Computed values

At the HSE06+D3 level, C10H10Cl2CdN6O2 (space group P-1) (+2.4% biaxial strain in the (001) plane) shows a longest distance from H to its first shell of neighbours of 1.084 Å.